Compound & Symmetry & Theory & Result \\
\hline
TiAl$_{4}$O$_{8}$ & R$\bar{3}$m & hybrid DFT (HSE06) & conventional cell volume (hexagonal axes) 373.6 Å³; number of formula units Z 3 \\
AuIrLa$_{2}$Si$_{2}$ & Imm2 & DFT-PBEsol & cell volume 262.9 Å³; number of formula units Z 2; volume per atom 21.91 Å³ \\
Nb$_{2}$CsHO$_{5}$ & Pna2$_{1}$ & PBE0 & volume of the conventional unit cell (36 atoms) 571.3 Å³ \\
CuAlPo2 & I-42d & r2SCAN+rVV10 & unit cell volume (16 atoms) 481.6 Å³; volume per atom 30.10 Å³ \\